DFT results

crystal & space group & system & theory & remark & result \\
\hline
Sr2MnZrS5 (strontium manganese zirconium sulfide) & Cmc2_1, #36 & absolute temperature 600 K & r2SCAN meta-GGA & - & lattice thermal conductivity 0.82 W/(m K); isotopically pure lattice thermal conductivity 0.82 W/(m K); lattice thermal conductivity in 100 nm grains 0.74 W/(m K); lattice thermal diffusivity 0.47 mm²/s; isochoric heat capacity 1.74 MJ/(m³ K); heat capacity weighted anharmonic linewidth percent of frequency 7.5 \\
orthorhombic yttrium orthoferrite & - & absolute temperature 600 K & r²SCAN+U & - & lattice thermal conductivity (a) 3.0 W/(m K); lattice thermal conductivity (b) 3.0 W/(m K); lattice thermal conductivity (c) 3.1 W/(m K) \\
Rb2NaRhH6 (rubidium sodium rhodium hydride) & P-3m1, #164 & absolute temperature 300 K & r2SCAN meta-GGA & - & lattice thermal conductivity 3.3 W/(m K); isotopically pure lattice thermal conductivity 3.3 W/(m K); lattice thermal conductivity in 100 nm grains 2.5 W/(m K); lattice thermal diffusivity 2.5 mm²/s; isochoric heat capacity 1.29 MJ/(m³ K); heat capacity weighted anharmonic linewidth percent of frequency 7.3 \\
BaZnOTe & P6_3mc, #186 & absolute temperature 300 K & r²SCAN+rVV10 & - & lattice thermal conductivity (a) 6.0 W/(m K); lattice thermal conductivity (b) 6.0 W/(m K); lattice thermal conductivity (c) 2.7 W/(m K) \\
In2SiTe & I-42d, #122 & absolute temperature 600 K & r²SCAN+rVV10 & - & lattice thermal conductivity (a) 2.7 W/(m K); lattice thermal conductivity (b) 2.7 W/(m K); lattice thermal conductivity (c) 2.3 W/(m K) \\
Al5As2PSe3 & Pmm2, #25 & absolute temperature 600 K & r2SCAN meta-GGA & - & lattice thermal conductivity (a) 9.2 W/(m K); lattice thermal conductivity (b) 4.6 W/(m K); lattice thermal conductivity (c) 5.1 W/(m K) \\
Sr-Mg compound Sr2Mg17 & P6_3/mmc, #194 & absolute temperature 300 K & r2SCAN meta-GGA & metallic, and in good metals electrons carry most of the heat; the lattice part leaves out scattering by electrons, so may be too high & lattice thermal conductivity (a) 1.8 W/(m K); lattice thermal conductivity (b) 1.8 W/(m K); lattice thermal conductivity (c) 2.0 W/(m K) \\
MgPt(BO3)2 & R-3, #148 & absolute temperature 600 K & r2SCAN meta-GGA & - & lattice thermal conductivity 12 W/(m K); isotopically pure lattice thermal conductivity 12 W/(m K); lattice thermal conductivity in 100 nm grains 8.0 W/(m K); lattice thermal diffusivity 3.2 mm²/s; isochoric heat capacity 3.75 MJ/(m³ K); heat capacity weighted anharmonic linewidth percent of frequency 1.3 \\
Ca5FeO6 (calcium iron oxide) & C2/m, #12 & absolute temperature 300 K & r²SCAN+U & - & lattice thermal conductivity 6.4 W/(m K); isotopically pure lattice thermal conductivity 6.4 W/(m K); lattice thermal conductivity in 100 nm grains 4.1 W/(m K); lattice thermal diffusivity 2.4 mm²/s; isochoric heat capacity 2.65 MJ/(m³ K); heat capacity weighted anharmonic linewidth percent of frequency 3.0 \\
Na4NiTeO6 & P-1, #2 & absolute temperature 600 K & r²SCAN+U & - & lattice thermal conductivity 1.7 W/(m K); isotopically pure lattice thermal conductivity 1.7 W/(m K); lattice thermal conductivity in 100 nm grains 1.5 W/(m K); lattice thermal diffusivity 0.49 mm²/s; isochoric heat capacity 3.41 MJ/(m³ K); heat capacity weighted anharmonic linewidth percent of frequency 6.0 \\
aluminum monoselenide & P-6m2, #187 & absolute temperature 300 K & r²SCAN+rVV10 & - & lattice thermal conductivity (a) 35 W/(m K); lattice thermal conductivity (b) 35 W/(m K); lattice thermal conductivity (c) 2.0 W/(m K) \\
BaMnAsF & P4/nmm, #129 & absolute temperature 600 K & r2SCAN meta-GGA & - & lattice thermal conductivity (a) 3.4 W/(m K); lattice thermal conductivity (b) 3.4 W/(m K); lattice thermal conductivity (c) 2.0 W/(m K) \\